Simulation summary

r²SCAN shifted to the HSE06 gap predicts that tetragonal Ag₃F₄ (#122) has an ordinary-ray index of refraction at a wavelength of 589 nm of 3.45 and a c-axis refractive index at 589 nm of 1.33.
r²SCAN+rVV10 shifted to the HSE06 gap gives triclinic C₂₀H₁₈Br₂O₄ (#2) a real part of the refractive index at 589 nm with the electric field 23° off the b axis of 1.72, a refractive index at 589 nm for light polarized at 41° to a of 1.84 and a principal index of refraction at λ = 589 nm with vibration direction 38° from c of 2.03.
DFT-r2SCAN predicts that tetragonal La₂Ir₃RhGe₄ (#115) (under an applied pressure of 20 GPa) (remark: doubtful) has a refractive index at 589 nm of 2.937.
r²SCAN+rVV10 shifted to the HSE06 gap predicts that orthorhombic titanium nitride fluoride (TiNF) (#59) has a refractive index at 589 nm for light polarized along a of 2.59, a refractive index at 589 nm for light polarized along b of 3.59 and a c-axis refractive index at 589 nm of 2.23.
r²SCAN+rVV10 shifted to the HSE06 gap gives monoclinic Cd₃AsBrCl₂ (#6) a refractive index at 589 nm for light polarized at 33° to a of 2.26, a principal index of refraction at λ = 589 nm with vibration direction 17° from c of 2.40 and a refractive index at 589 nm for light polarized along b of 2.49.
r²SCAN shifted to the HSE06 gap gives RbMgPdF6 (Imma) a refractive index at 589 nm for light polarized along a of 1.59, a refractive index at 589 nm for light polarized along b of 1.84 and a c-axis refractive index at 589 nm of 1.56.
r²SCAN shifted to the HSE06 gap predicts that AgIrS2 (R-3m) has an ordinary-ray index of refraction at a wavelength of 589 nm of 3.59 and a c-axis refractive index at 589 nm of 4.03.
r²SCAN+rVV10 shifted to the HSE06 gap gives monoclinic Na₂PbTcCl₈ (#10) a refractive index at 589 nm for light polarized at 39° to a of 2.00, a refractive index at 589 nm for light polarized along b of 2.11 and a principal index of refraction at λ = 589 nm with vibration direction 39° from c of 2.14.
r²SCAN+U+rVV10 shifted to the HSE06 gap predicts that monoclinic V₃Cl₈ (#12) has a refractive index at 589 nm for light polarized at 7° to a of 1.57, a refractive index at 589 nm for light polarized along b of 1.74 and an index of refraction at 589 nm almost perpendicular to the ab-plane of 1.98.
r²SCAN shifted to the HSE06 gap predicts that orthorhombic RbNaMgP₂O₇ (#33) has a refractive index at 589 nm for light polarized along a of 1.51, a refractive index at 589 nm for light polarized along b of 1.52 and a c-axis refractive index at 589 nm of 1.51.
r²SCAN shifted to the HSE06 gap gives rhombohedral AuTaF₆ (#148) an ordinary-ray index of refraction at a wavelength of 589 nm of 1.61 and a c-axis refractive index at 589 nm of 1.66.
r²SCAN+rVV10 shifted to the HSE06 gap predicts that monoclinic KBSe₄ (#15) has a refractive index at 589 nm for light polarized at 60° to a of 2.21, a refractive index at 589 nm for light polarized along b of 2.39 and a principal index of refraction at λ = 589 nm with vibration direction 28° from c of 2.92.
r²SCAN+rVV10 shifted to the HSE06 gap predicts that triclinic PtS₂Cl₆ (#2) has a refractive index at 589 nm for light polarized at 37° to a of 2.04, a real part of the refractive index at 589 nm with the electric field 28° off the b axis of 2.33 and a principal index of refraction at λ = 589 nm with vibration direction 10° from c of 2.35.
r²SCAN+rVV10 shifted to the HSE06 gap gives monoclinic Rb₃DySc₂Te₆ (#12) an index of refraction at 589 nm for light polarized perpendicular to the ab-plane of 2.65, a refractive index at 589 nm for light polarized along b of 3.07 and a refractive index at 589 nm for light polarized along a of 3.07.
r²SCAN+rVV10 shifted to the HSE06 gap predicts that orthorhombic SrCaZnAs₂ (#36) has a refractive index at 589 nm for light polarized along a of 3.56, a refractive index at 589 nm for light polarized along b of 3.57 and a c-axis refractive index at 589 nm of 3.39.
r²SCAN shifted to the HSE06 gap gives monoclinic Na₄B₂O₅ (#15) an index of refraction at 589 nm almost perpendicular to the ab-plane of 1.52, a refractive index at 589 nm for light polarized along b of 1.54 and a refractive index at 589 nm for light polarized at 4° to a of 1.56.
r²SCAN shifted to the HSE06 gap gives monoclinic lead sesquioxide (Pb₂O₃) (#14) a refractive index at 589 nm for light polarized at 30° to a of 2.69, a principal index of refraction at λ = 589 nm with vibration direction 53° from c of 2.74 and a refractive index at 589 nm for light polarized along b of 2.76.
r²SCAN shifted to the HSE06 gap predicts that orthorhombic barium dititanate (BaTi₂O₅) (#62) has a refractive index at 589 nm for light polarized along a of 2.15, a refractive index at 589 nm for light polarized along b of 2.05 and a c-axis refractive index at 589 nm of 2.07.
r²SCAN shifted to the HSE06 gap predicts that tetragonal Rb₃CmF₈ (#139) has an ordinary-ray index of refraction at a wavelength of 589 nm of 1.51 and a c-axis refractive index at 589 nm of 1.27.
r²SCAN shifted to the HSE06 gap gives tetragonal beryllium sulfide (BeS) (#136) an ordinary-ray index of refraction at a wavelength of 589 nm of 2.25 and a c-axis refractive index at 589 nm of 2.22.
r²SCAN+rVV10 shifted to the HSE06 gap gives orthorhombic Rb₅AsS₄F₂ (#38) a refractive index at 589 nm for light polarized along a of 1.79, a refractive index at 589 nm for light polarized along b of 1.78 and a c-axis refractive index at 589 nm of 1.79.
r²SCAN shifted to the HSE06 gap predicts that triclinic Ba₂As₂TeO₉ (#2) has a refractive index at 589 nm for light polarized at 22° to a of 1.80, a principal index of refraction at λ = 589 nm with vibration direction 35° from c of 1.88 and a real part of the refractive index at 589 nm with the electric field 52° off the b axis of 1.88.
r²SCAN shifted to the HSE06 gap predicts that orthorhombic RbF·H₂O (#62) has a refractive index at 589 nm for light polarized along a of 1.42, a refractive index at 589 nm for light polarized along b of 1.44 and a c-axis refractive index at 589 nm of 1.42.
r²SCAN shifted to the HSE06 gap predicts that NaGdMgWO6 (P21) has an index of refraction at 589 nm almost perpendicular to the ab-plane of 2.05, a refractive index at 589 nm for light polarized at 5° to a of 2.10 and a refractive index at 589 nm for light polarized along b of 2.11.